First-principles data

cubic titanium monophosphide (TiP) (Fm-3m) was studied in HSE, where its cell volume equals 120.8 Å³ and its number of atoms in the cell equals 8.

cubic Sr2RuGaO6 (Fm-3m) was studied in GGA-PBEsol (remark: not the ground state), where its cell volume (40 atoms) equals 470.9 Å³ and its volume per atom equals 11.77 Å³.

Within r²SCAN, tetragonal BaIn6Ge2 (P4/mmm) is found to have a cell volume of 241.8 Å³ and a number of atoms in the cell of 9.

Within GGA-PBEsol, γ-titanium aluminide is found to have a cell volume of 31.55 Å³ and a number of formula units Z of 1.

Within GGA-PBEsol, orthorhombic BaNb6O16 (Amm2) is found to have a cell volume (46 atoms) of 599.5 Å³.

rhombohedral Mg3Ni4O8 (R-3m) was studied in r²SCAN, where its cell volume (hexagonal axes) equals 429.3 Å³ and its number of atoms in the cell equals 45.

MoRu (P-6m2) was studied in GGA-PBE, where its cell volume equals 29.52 Å³, its number of formula units Z equals 1 and its volume per atom equals 14.76 Å³.

Within r2SCAN+U, monoclinic NiTe2O5 (C2/c) is found to have a cell volume (Z = 4) of 451.5 Å³.

Within r²SCAN, KBa2Ag6 (P6/mmm) is found to have a cell volume (Z = 1) of 266.1 Å³ and a volume per atom of 29.57 Å³.

Within PBE+D3, hexagonal DyCuGe (P6_3mc) is found to have a cell volume of 109.1 Å³ and a number of atoms in the cell of 6.

cubic LiNi (Pm-3m) was studied in SevenNet-l3i5 (machine-learned potential), where its cell volume equals 21.49 Å³, its number of formula units Z equals 1 and its volume per atom equals 10.74 Å³.

Within r²SCAN, monoclinic Bi9Sc6Ga8IrO36 (P2) is found to have a cell volume of 874.2 Å³, a number of atoms in the cell of 60 and a volume per atom of 14.57 Å³.

tetragonal AgLiZnS2 (I-4m2) was studied in PET-OMat-S (machine-learned potential), where its cell volume equals 180.6 Å³ and its number of atoms in the cell equals 10.

Within HSE, monoclinic Li2CaThTe4 (P2/m) is found to have a cell volume (Z = 1) of 240.5 Å³ and a volume per atom of 30.06 Å³.

Within GGA-PBEsol, tetragonal Fe7Ir (P4/mmm) is found to have a cell volume (Z = 1) of 92.59 Å³.

cubic Na3SbSe4 (I-43m) was studied in r²SCAN, where its cell volume equals 421.5 Å³, its number of formula units Z equals 2 and its volume per atom equals 26.35 Å³.